Crystal  Space group  System  Functional  Remark  Result
Zr2Ni2SnSb  I-42d  -  r²SCAN  -  size of the Sb NMR quadrupolar coupling C_Q 17.1 MHz; highest Sb NQR frequency 5.14 MHz
glassy Ge24Te22Se54 (at.%)  -  -  r2SCAN+rVV10  a learned potential made the glass; this method failed its lab check; its conductivities tend to be low  k_AF (T = 300 K) 0.132 W/(m·K); 300 K thermal diffusivity 0.109 mm²/s
PdCuAsO  P4/nmm  (100) surface, 7.8 Å film  PBEsol+DMFT  -  largest instantaneous d-shell magnetic moment 0.876 Bohr magnetons
CsCdP3O9  Pnma  Cl on O's site, site 4c at 0.36 0.25 0.57, in the growth that favours it most  r2SCAN with HSE06 band edges  -  defect formation enthalpy with the Fermi energy at midgap 1.42 eV
ScIr2Al2  P4/mbm  -  r²SCAN  -  Sc-projected spin moment magnitude from a calculation with spin-orbit coupling 0.22 Bohr magnetons; net μ_spin (SOC) 0.30 μB per formula unit
MoPd4Pt3  Pmmn  -  r²SCAN  -  molybdenum 4d occupation number per atom 5.0; occupied Mo 4d band center relative to the Fermi level -3.36 eV; palladium 4d occupation number per atom 9.2; occupied Pd 4d band center relative to the Fermi level -2.81 eV; platinum 5d occupation number per atom 8.9; occupied Pt 5d band center relative to the Fermi level -3.69 eV
AgVTe4  C2/m  -  r2SCAN+rVV10  -  tellurium 5p occupation number per atom 4.3; occupied Te 5p band center relative to the Fermi level -3.13 eV
Ca2LaAu2  P4/mbm  -  r²SCAN  -  Fermi-level DOS including spin-orbit effects 0.78 per eV per atom
Sr2Cu2CoO2S2  I4/mmm  -  r²SCAN  -  C11 178 GPa; C12 74.6 GPa; C13 57.6 GPa; C33 107 GPa; C44 39.7 GPa; C66 57.2 GPa
ZnSc6S4  Cmcm  -  r²SCAN  -  real permittivity ε′ at 633 nm -6.0; ε_2 at 633 nm 11
C6H8P2O4  P2_1/c  -  r2SCAN+D3(BJ)  -  E_form -0.38 eV/atom
K2Al2Sb2O7  P-3m1  -  r²SCAN  -  F_vib(50 K) 66 meV/atom; F_vib(100 K) 63 meV/atom; F_vib(200 K) 50 meV/atom; F_vib(298 K) 29 meV/atom; F_vib(600 K) -70 meV/atom; F_vib(1000 K) -257 meV/atom